Computed values

yttrium scandium iridium oxide (YScIrO6) in #163 | DFT-r2SCAN | Vzz at the O nucleus 7.60 ×10²¹ V/m² | EFG asymmetry (O) 0.03 | O NQCC (absolute value) 4.70 MHz | highest NQR transition frequency for O 1.41 MHz